First-principles data

Calculations on LaY3V4O16 (space group No. 21) with DFT (r2SCAN) (remark: signs depend on the cell's orientation) yield an ions' part of the Pockels coefficient (r41) of -0.21 pm/V, an ions' part of the Pockels coefficient (r52) of -0.13 pm/V and an ions' part of the Pockels coefficient (r63) of -0.12 pm/V.
With DFT (r2SCAN), we obtain for Y3CuSiS7 (space group No. 173) (remark: signs depend on the cell's orientation) an ions' part of the Pockels coefficient (r33) of -0.90 pm/V, an ions' part of the Pockels coefficient (r13) of 0.90 pm/V, an ions' part of the Pockels coefficient (r51) of 0.10 pm/V and an ions' part of the Pockels coefficient (r41) of -0.02 pm/V.
Calculations on YScO2S (space group No. 99) with DFT (r2SCAN) (remark: signs depend on the cell's orientation) yield an ions' part of the Pockels coefficient (r33) of -1.89 pm/V, an ions' part of the Pockels coefficient (r51) of 2.82 pm/V and an ions' part of the Pockels coefficient (r13) of 1.50 pm/V.
Calculations on beta-NaCaAlF6 with DFT (r2SCAN) (remark: signs depend on the cell's orientation) yield an ions' part of the Pockels coefficient (r11) of -0.90 pm/V and an ions' part of the Pockels coefficient (r41) of -0.11 pm/V.
Calculations on Y2Ag2Te3Se (space group No. 8) with r²SCAN and r²SCAN+rVV10 (remark: signs depend on the cell's orientation) yield an ions' part of the Pockels coefficient (r33) of -1.25 pm/V, an ions' part of the Pockels coefficient (r11) of 0.74 pm/V, an ions' part of the Pockels coefficient (r51) of -0.72 pm/V, an ions' part of the Pockels coefficient (r53) of -0.32 pm/V, an ions' part of the Pockels coefficient (r31) of -0.24 pm/V and an ions' part of the Pockels coefficient (r23) of -0.50 pm/V.
With r²SCAN and r²SCAN+rVV10, we obtain for zinc-blende indium phosphide (space group No. 216) (remark: signs depend on the cell's orientation) an ions' part of the Pockels coefficient (r41) of 0.76 pm/V.
With r²SCAN and r²SCAN+rVV10, we obtain for Cs4Au6S5 (space group No. 157) (remark: signs depend on the cell's orientation) an ions' part of the Pockels coefficient (r33) of -0.66 pm/V, an ions' part of the Pockels coefficient (r13) of 0.10 pm/V, an ions' part of the Pockels coefficient (r11) of 0.02 pm/V and an ions' part of the Pockels coefficient (r51) of -0.60 pm/V.
Calculations on MgHgS2 (space group No. 156) with DFT (r2SCAN) (remark: signs depend on the cell's orientation) yield an ions' part of the Pockels coefficient (r22) of 3.78 pm/V, an ions' part of the Pockels coefficient (r33) of 0.28 pm/V, an ions' part of the Pockels coefficient (r13) of -2.54 pm/V and an ions' part of the Pockels coefficient (r51) of -2.34 pm/V.
With r²SCAN and r²SCAN+rVV10, we obtain for Sr2CdAs2 (space group No. 36) (remark: signs depend on the cell's orientation) an ions' part of the Pockels coefficient (r33) of -0.25 pm/V, an ions' part of the Pockels coefficient (r13) of 0.55 pm/V, an ions' part of the Pockels coefficient (r42) of -0.44 pm/V, an ions' part of the Pockels coefficient (r23) of 0.08 pm/V and an ions' part of the Pockels coefficient (r51) of 0.04 pm/V.
With DFT (r2SCAN), we obtain for SrLa3MgAlO8 (space group Amm2) (remark: signs depend on the cell's orientation) an ions' part of the Pockels coefficient (r42) of 3.32 pm/V, an ions' part of the Pockels coefficient (r33) of -2.40 pm/V, an ions' part of the Pockels coefficient (r23) of 2.29 pm/V, an ions' part of the Pockels coefficient (r13) of 1.51 pm/V and an ions' part of the Pockels coefficient (r51) of -0.09 pm/V.
With DFT (r2SCAN), we obtain for defect chalcopyrite zinc thiogallate (remark: signs depend on the cell's orientation) an ions' part of the Pockels coefficient (r41) of -0.41 pm/V, an ions' part of the Pockels coefficient (r63) of -0.31 pm/V, an ions' part of the Pockels coefficient (r51) of 0.06 pm/V and an ions' part of the Pockels coefficient (r13) of 0.05 pm/V.
Calculations on cubic cesium perchlorate with DFT (r2SCAN) (remark: signs depend on the cell's orientation) yield an ions' part of the Pockels coefficient (r41) of -0.05 pm/V.